Computed values

At the r2SCAN with HSE06 band edges level, an interstitial H atom in ZnIn2SnP4 in I-42m shows a (-1/+1) defect level above the top of the valence band of 1.18 eV and a (-1/+1) defect level below the bottom of the conduction band of 0.28 eV.
According to r2SCAN+rVV10, CsRbB2Cl8 in P-3 has a mean Bader basin volume V_Bader of Cs of 38.0 Å^3, a mean Bader basin volume V_Bader of Rb of 29.4 Å^3, a mean Bader basin volume V_Bader of B of 2.5 Å^3 and a mean Bader basin volume V_Bader of Cl of 31.5 Å^3.